Calculated properties

Formula  Symmetry  Theory  Result
Pt5Zn2Ge  Pbam  DFT-r2SCAN  Pt-5d N(E_F) per eV per Pt atom 0.13; Zn-3d N(E_F) per eV per Zn atom 0.004; Ge-4s N(E_F) per eV per Ge atom 0.029; Ge-4p N(E_F) per eV per Ge atom 0.16
AgPd3Ba2Ge4  P-4m2  DFT-r2SCAN  Ba-5d N(E_F) per eV per Ba atom 0.52; Pd-4d N(E_F) per eV per Pd atom 0.29; Ag-4d N(E_F) per eV per Ag atom 0.11; Ge-4s N(E_F) per eV per Ge atom 0.042; Ge-4p N(E_F) per eV per Ge atom 0.66
Sr3Mg2Au3In  Amm2  DFT-r2SCAN  Sr-4d N(E_F) per eV per Sr atom 0.71; Au-5d N(E_F) per eV per Au atom 0.056; In-5s N(E_F) per eV per In atom 0.045; In-5p N(E_F) per eV per In atom 0.98
Mn2Pt3Ga  C2/m  DFT-r2SCAN  Mn-3d N(E_F) per eV per Mn atom 0.22; Pt-5d N(E_F) per eV per Pt atom 0.13; Ga-4s N(E_F) per eV per Ga atom 0.043; Ga-4p N(E_F) per eV per Ga atom 0.25
SiBiP  Cc  r2SCAN+rVV10  Si-3p N(E_F) per eV per Si atom 0.011; Bi-6s N(E_F) per eV per Bi atom 0.023; Bi-6p N(E_F) per eV per Bi atom 0.34; P-3p N(E_F) per eV per P atom 0.025
PtPd3Se4  P42/m  DFT-r2SCAN  Pd-4d N(E_F) per eV per Pd atom 0.028; Pt-5d N(E_F) per eV per Pt atom 0.051; Se-4p N(E_F) per eV per Se atom 0.045
Ru12Zr2P7  P-6  DFT-r2SCAN  Zr-4d N(E_F) per eV per Zr atom 0.13; Ru-4d N(E_F) per eV per Ru atom 0.17; P-3p N(E_F) per eV per P atom 0.031
Al3Mo  C2/m  DFT-r2SCAN  Mo-4d N(E_F) per eV per Mo atom 0.038; Al-3p N(E_F) per eV per Al atom 0.015
CoGd5Sb2  Pnma  r2SCAN+rVV10  Gd-5d N(E_F) per eV per Gd atom 0.55; Gd-4f N(E_F) per eV per Gd atom 0.032; Co-3d N(E_F) per eV per Co atom 0.29; Sb-5s N(E_F) per eV per Sb atom 0.007; Sb-5p N(E_F) per eV per Sb atom 0.084
Sn5Cu6Yb3  Immm  DFT-r2SCAN  Yb-5d N(E_F) per eV per Yb atom 0.43; Yb-4f N(E_F) per eV per Yb atom 1.55; Cu-3d N(E_F) per eV per Cu atom 0.10; Sn-5s N(E_F) per eV per Sn atom 0.036; Sn-5p N(E_F) per eV per Sn atom 0.40
Co5Ir2  C2/m  DFT-r2SCAN  Co-3d N(E_F) per eV per Co atom 0.75; Ir-5d N(E_F) per eV per Ir atom 0.53
RhPd3Cu2  P4/mmm  DFT-r2SCAN  Rh-4d N(E_F) per eV per Rh atom 1.06; Pd-4d N(E_F) per eV per Pd atom 0.48; Cu-3d N(E_F) per eV per Cu atom 0.21
Zn2AuPt2  P4/mbm  DFT-r2SCAN  Pt-5d N(E_F) per eV per Pt atom 0.19; Au-5d N(E_F) per eV per Au atom 0.071; Zn-3d N(E_F) per eV per Zn atom 0.010
Ta2RhAu  P4mm  DFT-r2SCAN  Ta-5d N(E_F) per eV per Ta atom 0.56; Rh-4d N(E_F) per eV per Rh atom 0.40; Au-5d N(E_F) per eV per Au atom 0.070
RhNi3Co2  C2/m  DFT-r2SCAN  Co-3d N(E_F) per eV per Co atom 0.73; Ni-3d N(E_F) per eV per Ni atom 1.02; Rh-4d N(E_F) per eV per Rh atom 0.55
CoTmSi2  Cmcm  DFT-r2SCAN  Tm-5d N(E_F) per eV per Tm atom 0.45; Co-3d N(E_F) per eV per Co atom 0.63; Si-3p N(E_F) per eV per Si atom 0.20
InPd6Ta  P4/mmm  DFT-r2SCAN  Ta-5d N(E_F) per eV per Ta atom 0.17; Pd-4d N(E_F) per eV per Pd atom 0.049; In-5s N(E_F) per eV per In atom 0.022; In-5p N(E_F) per eV per In atom 0.27
Sn4SiAs6  Cc  r2SCAN+rVV10  Sn-5s N(E_F) per eV per Sn atom 0.032; Sn-5p N(E_F) per eV per Sn atom 0.045; Si-3p N(E_F) per eV per Si atom 0.005; As-4s N(E_F) per eV per As atom 0.009; As-4p N(E_F) per eV per As atom 0.052
Zn3Pd2CoHf3  P-62m  DFT-r2SCAN  Hf-5d N(E_F) per eV per Hf atom 0.46; Co-3d N(E_F) per eV per Co atom 0.26; Pd-4d N(E_F) per eV per Pd atom 0.058; Zn-3d N(E_F) per eV per Zn atom 0.005
Cr2PaB6  Immm  DFT-r2SCAN  Pa-6d N(E_F) per eV per Pa atom 0.17; Pa-5f N(E_F) per eV per Pa atom 0.93; Cr-3d N(E_F) per eV per Cr atom 1.14; B-2p N(E_F) per eV per B atom 0.084
Zr6AsS2  Pnnm  DFT-r2SCAN  Zr-4d N(E_F) per eV per Zr atom 0.87; As-4s N(E_F) per eV per As atom 0.008; As-4p N(E_F) per eV per As atom 0.052; S-3p N(E_F) per eV per S atom 0.080
In5Zn2Ti4  P2/m  DFT-r2SCAN  Ti-3d N(E_F) per eV per Ti atom 0.66; Zn-3d N(E_F) per eV per Zn atom 0.013; In-5s N(E_F) per eV per In atom 0.009; In-5p N(E_F) per eV per In atom 0.11
Zn3CuV  C2/m  DFT-r2SCAN  V-3d N(E_F) per eV per V atom 0.93; Cu-3d N(E_F) per eV per Cu atom 0.095; Zn-3d N(E_F) per eV per Zn atom 0.010
TiNiPd2  P4/mmm  DFT-r2SCAN  Ti-3d N(E_F) per eV per Ti atom 0.66; Ni-3d N(E_F) per eV per Ni atom 0.11; Pd-4d N(E_F) per eV per Pd atom 0.050
In3AgPdIrY3  P-6  DFT-r2SCAN  Y-4d N(E_F) per eV per Y atom 0.69; Ir-5d N(E_F) per eV per Ir atom 0.35; Pd-4d N(E_F) per eV per Pd atom 0.13; Ag-4d N(E_F) per eV per Ag atom 0.047; In-5s N(E_F) per eV per In atom 0.030; In-5p N(E_F) per eV per In atom 0.58
AuAg3Sc4  P4/mmm  DFT-r2SCAN  Sc-3d N(E_F) per eV per Sc atom 0.86; Ag-4d N(E_F) per eV per Ag atom 0.066; Au-5d N(E_F) per eV per Au atom 0.080
Ti2CoAg  P4/mmm  DFT-r2SCAN  Ti-3d N(E_F) per eV per Ti atom 1.21; Co-3d N(E_F) per eV per Co atom 0.28; Ag-4d N(E_F) per eV per Ag atom 0.067
Zn2Pd  Cmcm  DFT-r2SCAN  Pd-4d N(E_F) per eV per Pd atom 0.13; Zn-3d N(E_F) per eV per Zn atom 0.006
ZnAg2Mg3  P4/mmm  DFT-r2SCAN  Ag-4d N(E_F) per eV per Ag atom 0.026; Zn-3d N(E_F) per eV per Zn atom 0.004
WPt5  Cmmm  DFT-r2SCAN  W-5d N(E_F) per eV per W atom 1.23; Pt-5d N(E_F) per eV per Pt atom 0.66
Ir4NbY2Si3  P-4m2  DFT-r2SCAN  Y-4d N(E_F) per eV per Y atom 0.67; Nb-4d N(E_F) per eV per Nb atom 1.50; Ir-5d N(E_F) per eV per Ir atom 0.34; Si-3p N(E_F) per eV per Si atom 0.27
Zn4Pd4Mg3  I4/mmm  DFT-r2SCAN  Pd-4d N(E_F) per eV per Pd atom 0.18; Zn-3d N(E_F) per eV per Zn atom 0.006